Computed values

* tetragonal SrLi2SiS4 in I-42m: HSEsol net moment 0.00 μB/formula unit
* L12 Fe3Al: WC net moment 6.60 μB/formula unit
* CsS4 in Pbcm: r2SCAN+rVV10 net moment 0.00 μB/formula unit
* triclinic Na4Li2Fe3P4O16 in P-1: r2SCAN+U (remark: the magnetic order is undecided) net moment 4.00 μB/formula unit
* tetragonal titanium chromium germanide (TiCrGe) in I4/mmm: DFT-r2SCAN net moment 0.00 μB/formula unit
* rhombohedral technetium(III) oxide in R-3c: DFT-r2SCAN (remark: the magnetic order is undecided) net moment 0.00 μB/formula unit
* orthorhombic yttrium iron silicide (YFe4Si2) in Pmn21: DFT-PBE net moment 0.00 μB/formula unit
* monoclinic thallium indium plutonium chloride (TlInPuCl6) in Pc: r2SCAN+U net moment 4.00 μB/formula unit
* tetragonal lanthanum tantalum silicide (LaTaSi) in P4/nmm: DFT-r2SCAN net moment 0.00 μB/formula unit
* orthorhombic cupric telluride: DFT-r2SCAN net moment 0.00 μB/formula unit
* K4Ta6O17 in Amm2: DFT-r2SCAN net moment 0.00 μB/formula unit
* orthorhombic titanium vanadium carbide (Ti2VC3) in Immm: DFT-r2SCAN net moment 0.00 μB/formula unit
* tetragonal In2SeS2 in I41/amd: DFT-r2SCAN net moment 0.00 μB/formula unit
* monoclinic strontium neptunium zirconium oxide (Sr2NpZrO6) in C2/m: r2SCAN+U net moment 0.00 μB/formula unit
* rhombohedral radium lanthanum uranium oxide (RaLa2U2O10) in R-3m: DFT-r2SCAN net moment 0.00 μB/formula unit
* rutile chromium(IV) oxide: r2SCAN+D3 net moment 2.00 μB/formula unit
* BaSrGeO4 in Pnma: DFT-r2SCAN net moment 0.00 μB/formula unit
* hexagonal uranium diboride in P6/mmm: BEEF-vdW net moment 0.00 μB/formula unit
* Mo2S5 in P3m1: r2SCAN+rVV10 net moment 0.00 μB/formula unit
* monoclinic intermetallic Hf4Co2In3Ga2 in P2/m: DFT-r2SCAN net moment 0.00 μB/formula unit
* Sr2Au3Cd5 in Cmc21: r2SCAN+rVV10 net moment 0.00 μB/formula unit
* trigonal intermetallic Ti2W in P-3m1: DFT-r2SCAN net moment 0.00 μB/formula unit
* rhombohedral bismuth manganese trioxide in R3c: r2SCAN+rVV10 net moment 4.0 μB/formula unit
* rhombohedral Al2NiGeO6 in R3: DFT-r2SCAN (remark: the magnetic order is undecided) net moment 0.00 μB/formula unit